First-principles data

| formula | space group | method | result |
|---|---|---|---|
| SiSbH | P$\bar{3}$m1 | r²SCAN+D4 | sliding energy barrier 1.59 meV Å⁻²; sliding energy barrier (higher value if there are two interlayer gaps) 2.78 meV Å⁻² |
| Sb$_2$Te$_3$ (antimony telluride) | P$\bar{3}$c1 | r²SCAN+rVV10 | sliding energy barrier 1.01 meV Å⁻² |